Calculated properties

crystal  space group  system  theory  result
palladium cadmium hydride (Pd3CdH)  Pm-3m  element: H  r²SCAN, harmonic, at constant volume  harmonic vibrational heat capacity at 298 K calculated with r2SCAN 116.0 J/(mol K)
intermetallic BaIrZnIn  R3m  -  r²SCAN  hull distance 112 meV atom⁻¹; E_coh 3.62 eV/atom; DOS at EF 0.69 per eV per atom; unrenormalized Sommerfeld coefficient γ0 6.52 mJ/(mol K²); density 8.09 g/cc; ΔEf with SOC -0.350 eV/atom
iron magnesium germanide (FeMg6Ge2)  P-62m  (11-20) biaxial strain, ε = -1.5%  PBEsol+DMFT  γel 107.73 mJ/(mol K²)
MgNi  P63/mmc  -  PBEsol+DMFT  γel 3.354 mJ/(mol K²)